DFT results

1. trigonal TlCuTcF$_6$ [P312]: r²SCAN energy above hull 98 meV/atom, cohesive energy 4.00 eV/atom, density 5.01 g/cm³, formation energy with spin-orbit coupling -2.033 eV/atom
2. monoclinic PrPO$_4$ [P2$_1$/c]: r²SCAN (remark: 4f levels left out) energy above hull 0.0 meV/atom, density 5.21 g/cm³
3. trigonal RbBaVF$_6$ [P3m1]: r²SCAN+U energy above hull 0.0 meV/atom, density 4.82 g/cm³
4. trigonal TiO$_2$ [P3$_1$21]: r²SCAN energy above hull 135 meV/atom, cohesive energy 6.65 eV/atom, density 2.46 g/cm³; vs measured: TiO2 (phase not stated): cohesive energy = 6.47 eV per atom; TiO2 (rutile, P42/mnm): density = 4245 kg/m³ (calculated from lattice parameters)
5. BaCeBeSe4 [P21/m]: r²SCAN+rVV10 energy above hull 19 meV/atom, cohesive energy 4.79 eV/atom, density 5.53 g/cm³
6. rhombohedral CO$_2$ [R-3c]: r²SCAN+rVV10 energy above hull 10 meV/atom, cohesive energy 5.84 eV/atom, density 1.81 g/cm³; vs measured: CO2 (solid, Pa-3): density = 1.56 g/cm³ (solid)
7. DyAsO4 [I41/amd]: r²SCAN (remark: 4f levels left out) energy above hull 0.0 meV/atom, density 6.39 g/cm³
8. monoclinic C$_{16}$H$_{12}$N$_8$Zn [C2/c]: r²SCAN+rVV10 energy above hull 239 meV/atom, cohesive energy 5.12 eV/atom, density 1.55 g/cm³
9. monoclinic C$_{13}$H$_8$CuF$_3$N$_2$Se [C2/m]: r²SCAN+rVV10 energy above hull 297 meV/atom, cohesive energy 5.16 eV/atom, density 2.09 g/cm³
10. orthorhombic CsSrI$_3$ [Cmcm]: r²SCAN+rVV10 energy above hull 0.0 meV/atom, cohesive energy 3.33 eV/atom, density 4.30 g/cm³, formation energy with spin-orbit coupling -1.893 eV/atom; vs measured: CsSrI3 (Cmcm): density = 4.25 g/cm³ (single crystal, Eu-doped)
11. monoclinic Ba$_3$NBr$_3$ [C2/m]: r²SCAN+rVV10 energy above hull 7 meV/atom, cohesive energy 4.22 eV/atom, density 4.51 g/cm³
12. tetragonal In$_2$AlP$_3$ [I-4m2]: r²SCAN energy above hull 15 meV/atom, cohesive energy 3.58 eV/atom, density 4.06 g/cm³
13. orthorhombic Na$_2$AgSrBr$_5$ [Cmc2$_1$]: r²SCAN+rVV10 energy above hull 80 meV/atom, cohesive energy 3.27 eV/atom, density 3.76 g/cm³
14. orthorhombic LiCe$_2$GaS$_5$ [Cmc2$_1$]: r²SCAN energy above hull 32 meV/atom, cohesive energy 4.86 eV/atom, density 4.53 g/cm³
15. tetragonal AuAl$_5$Te$_8$ [P-42m]: r²SCAN+rVV10 energy above hull 17 meV/atom, cohesive energy 3.50 eV/atom, density 5.22 g/cm³, formation energy with spin-orbit coupling -0.447 eV/atom
16. ZnInF4 [P1]: r²SCAN energy above hull 54 meV/atom, cohesive energy 3.72 eV/atom, density 5.70 g/cm³
17. ZnIn2Te2S2 [C2]: r²SCAN+rVV10 energy above hull 64 meV/atom, cohesive energy 3.19 eV/atom, density 5.07 g/cm³, formation energy with spin-orbit coupling -0.597 eV/atom
18. trigonal Na$_2$Ba$_6$Nb$_2$O$_9$(PO$_4$)$_2$ [P-3m1]: r²SCAN energy above hull 0.0 meV/atom, cohesive energy 5.89 eV/atom, density 5.40 g/cm³
19. triclinic Ti(N$_3$)Cl$_3$ [P-1]: r²SCAN+rVV10 energy above hull 268 meV/atom, cohesive energy 4.24 eV/atom, density 2.36 g/cm³
20. In3CrF6 [R-3]: r²SCAN+U energy above hull 20 meV/atom, density 5.15 g/cm³
21. triclinic C$_{12}$H$_{16}$N$_6$O$_{10}$ [P-1]: r²SCAN+rVV10 energy above hull 217 meV/atom, cohesive energy 4.76 eV/atom, density 1.83 g/cm³
22. monoclinic AgBIF$_4$ [C2/m]: r²SCAN+rVV10 energy above hull 38 meV/atom, cohesive energy 4.21 eV/atom, density 4.70 g/cm³, formation energy with spin-orbit coupling -2.137 eV/atom
23. tetragonal LiPbWF$_8$ [I-4]: r²SCAN+U energy above hull 21 meV/atom, density 6.14 g/cm³
24. Mg2ZnO3 [P-3m1]: r²SCAN energy above hull 34 meV/atom, cohesive energy 4.73 eV/atom, density 4.75 g/cm³
25. rhombohedral Rb$_4$MgBr$_6$ [R-3c]: r²SCAN+rVV10 energy above hull 0.0 meV/atom, cohesive energy 3.21 eV/atom, density 3.66 g/cm³
26. tetragonal Fr$_2$PoBr$_2$Cl$_4$ [I4/mmm]: r²SCAN+rVV10 energy above hull 3 meV/atom, density 5.13 g/cm³, formation energy with spin-orbit coupling -1.490 eV/atom
27. orthorhombic BrCl [Cmcm]: r²SCAN+rVV10 energy above hull 0.0 meV/atom, cohesive energy 1.53 eV/atom, density 3.41 g/cm³
28. monoclinic C$_{13}$H$_{14}$N$_4$S [Pc]: r²SCAN+rVV10 energy above hull 192 meV/atom, cohesive energy 4.88 eV/atom, density 1.41 g/cm³
29. KAc2NpO6(O2) [P2/m]: r²SCAN energy above hull 92 meV/atom, cohesive energy 5.71 eV/atom, density 7.03 g/cm³, formation energy with spin-orbit coupling -2.820 eV/atom
30. K2Ac2NpS6 [C2/m]: r²SCAN+rVV10 energy above hull 85 meV/atom, cohesive energy 5.05 eV/atom, density 4.57 g/cm³, formation energy with spin-orbit coupling -2.054 eV/atom
31. hexagonal GdReH$_9$ [P6$_3$/mmc]: r²SCAN energy above hull 47 meV/atom, cohesive energy 3.16 eV/atom, density 6.83 g/cm³, formation energy with spin-orbit coupling -0.190 eV/atom
32. triclinic Cs$_2$Cu$_2$P$_6$O$_{18}$·8H$_2$O [P-1]: r²SCAN+U energy above hull 27 meV/atom, density 2.82 g/cm³